DFT results

compound, symmetry, functional, minimum barium–fluorine bond distance d_min [Å], minimum cadmium–bismuth bond distance d_min [Å]
BiCdBaF, P4/nmm, r²SCAN+rVV10, 2.68, 2.99